KSO₃Cl (Pnma) was studied in r2SCAN shifted to the HSE06 gap, where its static refractive index n(0) equals 1.61, its ε∞ equals 2.58, its index of refraction at 589 nm equals 1.62, its Δn(λ → ∞) equals 0.075, its birefringence value (Δn) at λ = 589 nm equals 0.083 and its νd equals 54.
Within r2SCAN shifted to the HSE06 gap, RaY2F8 (C2/m) is found to have a static refractive index n(0) of 1.55, an ε∞ of 2.40, an index of refraction at 589 nm of 1.56, a Δn(λ → ∞) of 0.015, a birefringence value (Δn) at λ = 589 nm of 0.016 and a νd of 100.
Within r2SCAN shifted to the HSE06 gap, Ca₂AgBiS₄ (Fmm2) is found to have a static refractive index n(0) of 2.92, an ε∞ of 8.53, an index of refraction at 589 nm of 3.39, a Δn(λ → ∞) of 0.199, a birefringence value (Δn) at λ = 589 nm of 0.334 and a direct-transition absorption onset at α = 1 × 10⁴ cm⁻¹ of 1.44 eV.
La7OsBr12 (R-3) was studied in r2SCAN+rVV10 shifted to the HSE06 gap, where its static refractive index n(0) equals 3.22, its ε∞ equals 10.3, its index of refraction at 589 nm equals 2.24, its Δn(λ → ∞) equals 1.645, its birefringence value (Δn) at λ = 589 nm equals 0.228 and its direct-transition absorption onset at α = 1 × 10⁴ cm⁻¹ equals 0.42 eV.
Within r2SCAN+rVV10 shifted to the HSE06 gap, Ga3AsTeSe2 (Cm) is found to have a static refractive index n(0) of 2.94, an ε∞ of 8.65, an index of refraction at 589 nm of 3.31, a Δn(λ → ∞) of 0.036, a birefringence value (Δn) at λ = 589 nm of 0.053 and a direct-transition absorption onset at α = 1 × 10⁴ cm⁻¹ of 1.66 eV.
Li₄Ge₃SiO₁₀ (P1) was studied in r2SCAN shifted to the HSE06 gap, where its static refractive index n(0) equals 1.60, its ε∞ equals 2.56, its index of refraction at 589 nm equals 1.62, its Δn(λ → ∞) equals 0.008, its birefringence value (Δn) at λ = 589 nm equals 0.008 and its νd equals 56.
MgZnPdF₆ (P3̄1c) was studied in r2SCAN shifted to the HSE06 gap, where its static refractive index n(0) equals 1.56, its ε∞ equals 2.44, its index of refraction at 589 nm equals 1.58, its Δn(λ → ∞) equals 0.008, its birefringence value (Δn) at λ = 589 nm equals 0.006 and its νd equals 38.
Within r2SCAN+rVV10 shifted to the HSE06 gap, C₁₃H₄O₂S₅ (P1̄) is found to have a static refractive index n(0) of 2.19, an ε∞ of 4.79, an index of refraction at 589 nm of 2.37, a Δn(λ → ∞) of 0.538, a birefringence value (Δn) at λ = 589 nm of 0.757 and a direct-transition absorption onset at α = 1 × 10⁴ cm⁻¹ of 1.65 eV.